1. BaCuScTe2S (Cmcm): r2SCAN+rVV10 energy above hull 24 meV/atom, cohesive energy 4.64 eV/atom, density 5.68 g/cm³, formation energy with spin-orbit coupling -1.522 eV/atom
2. Li2MoOF5 (Cm): r2SCAN+U energy above hull 0.0 meV/atom, density 3.86 g/cm³
3. BaCmCl5 (C2/c): r2SCAN+rVV10 energy above hull 0.0 meV/atom, cohesive energy 4.66 eV/atom, density 5.12 g/cm³, net moment 7 μB per formula unit, formation energy with spin-orbit coupling -2.798 eV/atom
4. Np2PuO6 (Immm): r2SCAN+U energy above hull 2 meV/atom, density 11.26 g/cm³